DFT results

Ni2WO6 [Pc, No. 7] / r2SCAN+U / largest atomic moment: 1.71 μB / magnetisation: 0.00 T / lead of parallel spins over the best other order: -13 meV per magnetic atom
CrCaSb [Pnma, No. 62] / r2SCAN+rVV10 / largest atomic moment: 3.88 μB / magnetisation: 0.00 T / lead of parallel spins over the best other order: -195 meV per magnetic atom